Simulation summary

According to r2SCAN meta-GGA, MgHfZr6 (P4/mmm) has a bulk resistivity times mean free path along the axis where the product is largest of 22.1 ×10⁻¹⁶ Ω m².